{"compound": "NiCrO4 (nickel(II) chromate)", "space_group": "Cmcm, orthorhombic", "method": "r²SCAN+DMFT at 600 K with no U on the anions", "optical absorption edge of the insulator at α = 5 μm⁻¹ from dynamical mean-field theory [eV]": 2.1, "α_sol (200 nm insulator film, DMFT) [%]": 35, "DMFT-calculated linear absorption coefficient for 633 nm light [per μm]": 3.3, "633 nm optical reflectivity within DMFT [%]": 24, "E_g from paramagnetic DMFT optics [eV]": 1.9}